First-principles data

When HfNb3Ta2C6 (space group P3m1) is calculated with MACE-MPA-0 (machine-learned potential), the lowest optical phonon at the zone centre (negative if imaginary) is 79.06 cm⁻¹.